Within r²SCAN+U, La2Mo2O7 (Pnnm) (remark: without LO-TO splitting) is found to have a highest optical phonon frequency at Γ of 720 cm⁻¹. Within PBEsol+SOC, the (11-20) facet of manganese selenide (MnSe) (P63/mmc, #194) (3.8 Å film) (remark: not the ground state) is found to have a net magnetic moment μ of 2.08 μB per atom. Cd3Be2Te5 (Imm2) was studied in DFT-LDA, where its harmonic average of the effective mass of holes over crystal directions equals 0.219 m_e. VNb2Si6 (C222, #21) was studied in DFT (r2SCAN), where its Im ε_inter at ħω = 0.5 eV equals 31, its Im ε_inter at ħω = 0.75 eV equals 13, its Im ε_inter at ħω = 1 eV equals 14, its Im ε_inter at ħω = 1.25 eV equals 15, its Im ε_inter at ħω = 1.5 eV equals 18 and its Im ε_inter at ħω = 2 eV equals 23.